Simulation summary

We ran DFT-PBEsol on monoclinic Pb5S2Se3 [C2/m, no. 12] and found that its unit cell volume is 543.7 Å³ and its number of atoms in the cell is 20. We ran DFT-PBEsol on tetragonal Cd6S3Se2Te [P-4m2, no. 115] and found that its unit cell volume is 327.3 Å³ and its number of atoms in the cell is 12.